| crystal | space group | case | theory | remark | result | measured |
|---|---|---|---|---|---|---|
| 1T-GeS2 | #164 | - | RPA@r2SCAN | - | E − E(P3121) 34.79 meV per atom | - |
| CsYMgCl6 | #149 | - | r2SCAN+rVV10 | - | mean atomic volume 33.0 Å³ per atom | - |
| PtCoNi | P3m1 | - | DFT-PBEsol | - | E_f 0.06 eV atom⁻¹ | - |
| ordered NbW1.5Mo0.5 | #74 | - | DFT (r2SCAN) | - | interband part of Im ε(ω) at a photon energy of 0.5 eV 39; interband part of Im ε(ω) at a photon energy of 0.75 eV 32; interband part of Im ε(ω) at a photon energy of 1 eV 29; interband part of Im ε(ω) at a photon energy of 1.25 eV 32; interband part of Im ε(ω) at a photon energy of 1.5 eV 30; interband part of Im ε(ω) at a photon energy of 2 eV 22 | - |
| IrAl1−xYx (x = 0.267) | #221 | random-alloy phase | DFT (r2SCAN) | - | mean nearest-neighbour Ir–Al distance 2.67 Å; mean nearest-neighbour Ir–Y distance 2.80 Å | - |
| Ba2CdN2 | #139 | uniaxial strain ∥ [110]: +1% | DFT-PBEsol | doubtful: the gap is so narrow that the bands may be inverted | direction-averaged hole mass m_h (harmonic mean) 0.666 mₑ | - |
| RhPd2Al3 | #123 | - | DFT (r2SCAN) | - | mean atomic volume 13.9 Å³ per atom | - |
| BaMg2Si2O7 | #15 | at 600 kelvin | DFT (r2SCAN) | - | cutoff frequency for 50% of the phonon heat transport 48 cm⁻¹; cutoff frequency for 90% of the phonon heat transport 374 cm⁻¹ | - |
| RbLi2Be2H7 | #62 | - | DFT (r2SCAN) | - | energy offset between the first and second valence bands 0.00 eV | - |
| LaSF | #194 | - | hybrid DFT (HSE06) | - | theoretical electronic band gap 2.84 eV | LaSF (tetragonal, PbFCl type, P4/nmm): optical gap = 3.0 eV (diffuse reflectance) |
| In2GeS4 | Pnma | S on Ge's site | r2SCAN with HSE06 band edges | further charges may be stable | trap level E_t − E_v (2+/0) 0.17 eV; trap depth E_c − E_t (2+/0) 1.12 eV | - |
| HfNiAl | P-62m | (0001) surface, ending in Hf3Ni over Ni2Al3 | DFT (r2SCAN) | - | work function Φ 3.75 eV | - |
| BeGa2S4 | I-42m | - | DFT (r2SCAN) | - | energy above hull (E_hull) 0.0 meV per atom; cohesive energy E_c 3.99 eV atom⁻¹; mass density 3.40 g cm⁻³ | - |
| Ta2Te3(20-1) [C2/m]/Nb3B2(100) [P4/mbm] | - | - | r2SCAN+rVV10 | - | interface separation energy 1.50 J/m²; shortest interfacial contact distance 2.44 Å; work function difference (Ta2Te3 minus Nb3B2) 0.852 eV | - |
| Ba5Ta4O15 | P-3m1 | interstitial O | r2SCAN with HSE06 band edges | - | zero-phonon line for electron capture in charge state +1 3.38 eV; reorganisation energy λ for electron capture by a centre of charge +1 1.49 eV; average phonon energy ⟨ħω⟩ for electron trapping at a defect of charge +1 57 meV; lower-bound estimate of the Huang–Rhys parameter S for electron trapping in charge state +1 26.2; classical electron capture barrier ΔE_b (initial charge +1) 0.59 eV; PL peak position for radiative electron capture by the +1 charge state 1.88 eV | - |
| La3RhO6 | #148 | - | DFT (r2SCAN) | - | electron polaron coupling constant α 7.13; average LO phonon energy 56 meV | - |
| BaSeBr | Immm | - | PET-MAD-S 1.6 (machine-learned potential) | - | mean atomic volume 37.0 Å³ per atom | - |
| BaSb2O6 | #162 | - | DFT (r2SCAN) | - | conduction-band effective mass 0.45 mₑ | - |
| Tl2Ca3Cl8 | #12 | - | hybrid DFT (HSE06) | - | theoretical electronic band gap 5.64 eV | - |
| ScRuSi | P-62m | - | DFT (r2SCAN) | - | average partial charge on scandium by Bader partitioning 1.57 e; average partial charge on ruthenium by Bader partitioning -0.99 e; average partial charge on silicon by Bader partitioning -0.59 e | - |
| CuInSiS4 | I-4 | at 300 K | DFT (r2SCAN) | - | phonon thermal conductivity in the a direction inside one 100 nm grain 2.9 W m-1 K-1; intragranular κ_lat along the b axis (grain size 100 nm) 2.9 W m-1 K-1; phonon thermal conductivity in the c direction inside one 100 nm grain 4.0 W m-1 K-1 | - |
| defect chalcopyrite CdIn2Te4 | I-4 | - | DFT-PBE | - | E_f -0.38 eV atom⁻¹ | - |
| KBaCuH4 | #11 | - | DFT (r2SCAN) | - | average partial charge on potassium by Bader partitioning 0.82 e; average partial charge on barium by Bader partitioning 1.40 e; average partial charge on copper by Bader partitioning 0.08 e; average partial charge on hydrogen by Bader partitioning -0.58 e | - |
| amorphous InGaZnO4 | - | Te on Ga's site | hybrid DFT (HSE06) | this method missed its lab check; a learned potential made the glass; only 3 of 6 sites gave a value | standard deviation of the vertical 0 → +1 trap level above the valence band edge, taken over sites 0.61 eV | - |